Calculated properties

r²SCAN run on CoB (space group Pnma), at 300 K finished: median speed (heat carriers along the worst direction) = 2.5 km/s, median lifetime (heat carriers along the worst direction) = 10 ps
r²SCAN run on RbDy(SO4)2 (space group #52), at 600 kelvin finished: median speed (heat carriers along the worst direction) = 1.3 km/s, median lifetime (heat carriers along the worst direction) = 4.6 ps